Crystal	Space group	Case	Theory	Result
Mg$_2$Pt$_3$Sb$_3$Ta	Cc	-	DFT-r2SCAN	elastic tensor component C$_{44}$ 50.4 GPa; elastic tensor component C$_{55}$ 50.5 GPa; elastic tensor component C$_{66}$ 58.1 GPa; elastic tensor component C$_{15}$ 9.4 GPa; elastic tensor component C$_{25}$ -8.7 GPa; elastic tensor component C$_{35}$ -1.7 GPa
BaP$_4$Te$_2$	Pnma	evaluated at temperature T = 600 K	r²SCAN+rVV10	lattice component of thermal conductivity (κ$_l$) 1.1 W/mK; lattice thermal conductivity κ$_l$ in the absence of isotopic disorder 1.1 W/mK; κ$_{ph}$ with boundary scattering for 100 nm grains 1.0 W/mK; thermal diffusivity due to phonons 0.76 mm²/s; ρc_v 1.47 MJ/(m³ K); heat-capacity-weighted phonon–phonon linewidth in per cent of frequency 2.6